Task: estimate the r2SCAN+U result for MnFe<sub>2</sub>O<sub>2</sub>F<sub>4</sub> (space group P4<sub>2</sub>/mnm, #136).
Answer: unit cell volume (Z = 2) 207.7 Å³ and volume per atom 11.54 Å³

Q: What does r2SCAN give for La<sub>2</sub>Co<sub>2</sub>CSi<sub>2</sub> (space group C2/m, #12)?
A: The unit cell volume (Z = 2) is 246.7 Å³.

Q: What does PET-OMAD-S (machine-learned potential) give for CoSn<sub>2</sub> (cobalt distannide) (space group Fm-3m, #225)?
A: The unit cell volume (12 atoms) is 227.1 Å³ and the volume per atom is 18.92 Å³.

Task: estimate the LDA result for Ba<sub>2</sub>ZrTiO<sub>6</sub> (space group P4/mmm, #123).
Answer: cell volume 134.2 Å³ and number of formula units Z 1

Q: What does PBE+D3(BJ) give for InGa<sub>3</sub>Te<sub>4</sub> (space group P3m1, #156)?
A: The conventional cell volume (8 atoms) is 249.0 Å³.

Task: estimate the r2SCAN+U result for Rb2K4Co2O5 (space group P42/mnm).
Answer: volume of the unit cell 525.7 Å³, number of atoms in the cell 26 and volume per atom 20.22 Å³

Q: What does HISS give for SrGa<sub>3</sub>Si (space group I4mm, #107)?
A: The volume of the unit cell (Z = 2) is 206.2 Å³ and the volume per atom is 20.62 Å³.

Q: What does PBEsol give for GeSn<sub>8</sub>C (space group Imm2, #44)?
A: The unit cell volume (20 atoms) is 594.3 Å³ and the volume per atom is 29.72 Å³.

Task: estimate the PBEsol result for Fr2Na3I2Br3 (space group C2/m).
Answer: conventional cell volume (20 atoms) 762.5 Å³ and volume per atom 38.13 Å³

Q: What does SevenNet-l3i5 (machine-learned potential) give for hcp Li (space group P63/mmc)?
A: The cell volume V (2 atoms) is 40.18 Å³.

Task: estimate the rev-vdW-DF2 result for Mg<sub>2</sub>SCl<sub>2</sub> (space group P-3m1, #164).
Answer: unit cell volume (5 atoms) 101.6 Å³

Task: estimate the PBEsol result for B4Al3Sb4As3 (space group R3m).
Answer: conventional cell volume (hexagonal axes) 841.1 Å³ and number of formula units Z 3

Task: estimate the PBEsol result for TiAuGa (space group F-43m, #216).
Answer: cell volume (12 atoms) 218.0 Å³

Q: What does rev-vdW-DF2 give for Ti2Te (space group P63/mmc)?
A: The volume of the unit cell is 122.5 Å³ and the number of formula units Z is 2.

Task: estimate the r2SCAN+rVV10 result for cotunnite-type stannous chloride (space group Pnma, #62).
Answer: volume of the unit cell 314.3 Å³ and number of formula units Z 4

Q: What does MACE-MPA-0 (machine-learned potential) give for CoPt2 (space group Immm)?
A: The cell volume V is 85.98 Å³ and the number of formula units Z is 2.